Cu3PtNi2 [P3m1] by PBEsol+SOC (remark: another spin order may be lower) => magnetic moment 0.81 μB/formula unit
Co2NbTe2 [Pnma] by r2SCAN+rVV10 => magnetic moment 0.00 μB/formula unit
cesium lithium hydride CsLi₂H₃ [Cmcm] by r²SCAN => magnetic moment 0.00 μB/formula unit
ScTi₂B₄C [R-3m] by r²SCAN => magnetic moment 0.00 μB/formula unit
Pt-Cu-Mn compound Pt₂Cu₂Mn [R-3m] by WC (remark: not the ground state) => magnetic moment 3.75 μB/formula unit
Ba-Pt-In compound BaPt₂In₃ [P6/mmm] by r²SCAN => magnetic moment 0.00 μB/formula unit
ZrTiMn₂Cu₈Ga₄ [I4/mmm] by PBEsol (remark: another spin order may be lower) => magnetic moment 7.72 μB/formula unit
Sr₂GaGeN [P2₁/m] by r2SCAN+rVV10 => magnetic moment 0.00 μB/formula unit
uranium rhodium germanide URhGe₂ [Immm] by r²SCAN => magnetic moment 0.00 μB/formula unit
Ba-Pd compound Ba₈Pd₁₁ [R-3m] by r²SCAN (remark: the magnetic order is undecided) => magnetic moment 1.37 μB/formula unit
Co-Cu-Ni-Al compound Co₄CuNiAl₂ [Cmmm] by LDA (remark: another spin order may be lower) => magnetic moment 4.75 μB/formula unit
strontium copper aluminum silicide SrCu₂Al₂Si [Cmmm] by PBEsol => magnetic moment 0.00 μB/formula unit
Ru-Co-Pt-Ni compound RuCoPtNi [Pmmm] by PBEsol (remark: another spin order may be lower) => magnetic moment 2.55 μB/formula unit
scandium aluminum oxide Sc₃AlO [Pm-3m] by PBEsol => magnetic moment 0.00 μB/formula unit
Fe-Ni compound Fe₅Ni [R-3m] by PBE (remark: another spin order may be lower) => magnetic moment 13.79 μB/formula unit
C15 ScNi₂ by rev-vdW-DF2 => magnetic moment 0.00 μB/formula unit
La7Y2BiP6S2 [R-3] by r²SCAN => magnetic moment 0.00 μB/formula unit
rubidium samarium selenide RbSmSe₂ [R-3m] by HSE12 (remark: other calculations of this phase find no net moment) => magnetic moment 5.0 μB/formula unit
iron platinum selenide FePtSe [P-3m1] by LDA (remark: another spin order may be lower) => magnetic moment 2.46 μB/formula unit
chromium gallium sulfide CrGa₂S₄ [P-3m1] by PBEsol (remark: another spin order may be lower) => magnetic moment 3.70 μB/formula unit
L21 Fe₂VSn by rVV10 (remark: in its own antiferromagnetic order) => magnetic moment 0.00 μB/formula unit
Mn-Pd compound MnPd₄ [I4/m] by r²SCAN => magnetic moment 0.00 μB/formula unit
Mn₃VGeO₇ [P6₃] by r²SCAN => magnetic moment 0.00 μB/formula unit
Mn-Co-Ga compound MnCoGa [P-3m1] by r²SCAN => magnetic moment 0.00 μB/formula unit